{"compound": "corundum-type chromia", "method": "r2SCAN", "remark": "the highest of several in any direction; with HSE06's ε∞", "longitudinal-optical (LO) phonon frequency at the Brillouin zone center [cm-1]": 747}
{"compound": "Rb3Pm2ScTe6", "space_group": "C2/m", "method": "HSE06", "remark": "4f levels left out", "calculated VBM–CBM gap [eV]": 1.80}
{"compound": "LaScCu₂ intermetallic", "space_group": "P4/mmm, #123", "system": "using the LaScZn₂ cell parameters", "method": "r2SCAN", "mean NN distance [Å]": 2.930, "mean distance between the copper site and the 13 closest atoms [Å]": 3.185}
{"compound": "bismuth ferrite (BiFeO₃)", "space_group": "C2/c, #15", "method": "r2SCAN+U", "formation energy [eV atom⁻¹]": -1.52}
{"compound": "lanthanum yttrium ruthenium silicide (LaYRu₂Si₂)", "space_group": "P4mm, #99", "method": "r2SCAN", "atomic volume [Å³/atom]": 20.5}
{"compound": "Ag2 O7 P2", "space_group": "C2/c, #15", "method": "HSE06", "optical permittivity ε_opt": 4.04, "index of refraction": 2.01, "birefringence magnitude": 0.214, "reflectance in the transparent region below the gap": 0.112, "clamped-ion polarisability [Å³ per formula unit]": 17.8}
{"compound": "As1 In1 Se3", "space_group": "C2/m, #12", "system": "electron transport", "method": "r2SCAN + spin-orbit coupling", "remark": "The undoped crystal's own electrons and holes change the coefficient by 10 μV/K or more up to 10¹⁹ per cm³ at 600 K and up to 10¹⁹ at 900 K, and the second set's often at heavier doping and lower temperature too. Those values hang on the gap, and on giving electrons and holes the same relaxation time. r2SCAN usually makes a gap too narrow. HSE06 gives these bands a gap of 0.87 eV", "Seebeck coefficient at 600 K and a carrier concentration of 1e+18 cm⁻³ [μV K⁻¹]": -252, "Seebeck coefficient at 600 K and a carrier concentration of 1e+19 cm⁻³ [μV K⁻¹]": -311, "Seebeck coefficient at 600 K and a carrier concentration of 1e+20 cm⁻³ [μV K⁻¹]": -145}
{"compound": "barium copper oxide (BaCuO₄)", "space_group": "P1̄, #2", "method": "HSE12s", "remark": "doubtful", "effective mass of electrons [m_e]": 2.26}
{"compound": "TaRu₈ intermetallic", "space_group": "I4/mmm, #139", "system": "+1% [001] uniaxial strain, lateral dimensions fixed", "method": "PBEsol", "density of states within about 0.2 eV of the Fermi energy [states/eV per atom]": 1.127, "E(ε) − E(0) [meV/atom]": 1.916, "uniaxial tensile stress (negative in compression) [GPa]": 4.636}
{"compound": "wurtzite aluminum phosphide", "space_group": "P6₃mc, #186", "system": "electron transport", "method": "r2SCAN + spin-orbit coupling", "largest ratio of power factor to scattering time at 300 K [×10¹⁰ W/(m K² s)]": 32, "largest ratio of power factor to scattering time at 600 K [×10¹⁰ W/(m K² s)]": 90, "largest ratio of power factor to scattering time at 900 K [×10¹⁰ W/(m K² s)]": 150}
{"compound": "Pd₃Ni₃Cd₂ intermetallic", "space_group": "Pmmm, #47", "method": "MACE-MPA-0 (machine-learned potential)", "lowest zone-centre optic mode frequency (negative when imaginary) [cm-1]": 78.72}
{"compound": "C₁₅H₁₆N₅O₃", "space_group": "P1̄, #2", "method": "r2SCAN+rVV10 shifted to the HSE06 gap", "calculated absorption onset relative to the band gap [eV]": 0.02, "direct absorption onset at α = 10 μm⁻¹ [eV]": 2.26, "direct optical absorption coefficient α at λ = 589 nm [per μm]": 0.00, "theoretical maximum power conversion efficiency of a 0.5 μm thick solar cell from direct absorption [%]": 7.4}
{"compound": "Pb2 S1 Sn1 Te2", "space_group": "P3m1, #156", "method": "PBEsol", "bulk elastic modulus [GPa]": 49}
{"compound": "tin selenide (SnSe₇)", "space_group": "P3̄m1, #164", "method": "r2SCAN+rVV10", "calculated VBM–CBM gap [eV]": 0.36}
{"compound": "strontium technetium oxide (Sr₂TcO₄)", "space_group": "I4/mmm, #139", "method": "r2SCAN shifted to the HSE06 gap", "long-wavelength refractive index": 2.22, "optical permittivity ε_opt": 4.94, "refractive index n (λ = 589 nm)": 2.36, "static electronic birefringence": 0.192, "optical anisotropy Δn (589 nm)": 0.307, "V_d": 9.8}
{"compound": "Cl2 F2 Rb2 Zn1", "space_group": "I4/mmm, #139", "method": "HSE06", "calculated VBM–CBM gap [eV]": 5.90}